Simulation summary

| compound | symmetry | theory | remark | total magnetic moment per formula unit [μB] |
|---|---|---|---|---|
| Co$_3$Cu$_3$Ni$_2$ | P2/m | PBEsol | another spin order may be lower | 5.91 |
| LaEuNi4 | F-43m | r2SCAN | the magnetic order is undecided | 0.00 |
| Ni3Si3Se2S | Pmn21 | PBE | - | 0.00 |
| scandium sesquioxide | R$\bar{3}$c | HSE06 | - | 0.00 |
| AlMnPt$_2$ | Fm$\bar{3}$m | PBEsol | other calculations of this phase find no net moment | 4.11 |
| NbSiY | P4/nmm | r²SCAN+rVV10 | - | 0.67 |
| Al$_2$O$_5$SnZn | C2/m | r²SCAN+rVV10 | - | 0.00 |
| Fe$_5$Si | Cmmm | r2SCAN | doubtful: it relaxed to a cell whose proportions differ from the given one's by over 8% | 12.48 |
| tellurium(IV) oxide | P$\bar{4}$2$_1$m | r2SCAN | - | 0.00 |
| Ti2Mn3Fe | P63/mmc | r2SCAN | - | 0.00 |
| Ba$_4$FN$_8$RbZr$_4$ | P4/nmm | r2SCAN | - | 0.00 |
| Fe$_4$Hf$_3$Sn$_4$Ta | P$\bar{4}$3m | r2SCAN | - | 7.0 |
| TiYLu2O6 | R32 | LDA | another spin order may be lower | 1.00 |
| H$_3$La$_2$N | P$\bar{3}$m1 | r²SCANh | - | 0.00 |
| Ba4Sc2Hf2O11 | I4/mmm | r2SCAN | - | 0.00 |
| Ba2LaTaO6 | R-3 | r2SCAN | - | 0.00 |